[PBEsol+DMFT] TiPt2Ge3 (space group Pm): electronic heat capacity coefficient γ = 8.940 mJ/(mol K²)
[PBEsol+DMFT] tetragonal Ni3Pd (space group P4/mmm, No. 123), (110) surface plane, 3.6 Å thick: electronic heat capacity coefficient γ = 149.96 mJ/(mol K²)
[PBEsol+DMFT] rhombohedral V2CAs2 (space group R-3m, No. 166), ε_biax = +1.5% in the (0001) plane, all other strains zero: electronic heat capacity coefficient γ = 9.440 mJ/(mol K²)
[PBEsol+DMFT] Ta3W2Mo (space group Cmmm): electronic heat capacity coefficient γ = 10.038 mJ/(mol K²)
[PBEsol+DMFT] tetragonal MoSi2C3 (space group I-4m2, No. 119): electronic heat capacity coefficient γ = 10.158 mJ/(mol K²)
[PBEsol+DMFT] orthorhombic Al3Pt2Ni2Si5 (space group Fmm2, No. 42): electronic heat capacity coefficient γ = 8.02 mJ/(mol K²)
[PBEsol+DMFT] cubic nickel monogermanide (NiGe) (space group P2_13, No. 198): electronic heat capacity coefficient γ = 1.106 mJ/(mol K²)
[PBEsol+DMFT] B19 VPt (space group Pmma), -1.6% uniaxial strain along [010]: electronic heat capacity coefficient γ = 6.502 mJ/(mol K²)
[PBEsol+DMFT] monoclinic Mo2CaO5 (space group P2_1/m, No. 11): electronic heat capacity coefficient γ = 11.408 mJ/(mol K²)
[PBEsol+DMFT] WTi2IrO8 (space group Cmm2): electronic heat capacity coefficient γ = 7.10 mJ/(mol K²)
[PBEsol+DMFT] tetragonal Tl2PdIr2FeTi2 (space group P-4m2, No. 115), at the lattice parameters of Ti2FeIr2PdAl2: electronic heat capacity coefficient γ = 17.440 mJ/(mol K²)
[PBEsol+DMFT] Ti6O (space group P-31m), -1% uniaxial strain along [0001]: electronic heat capacity coefficient γ = 13.230 mJ/(mol K²)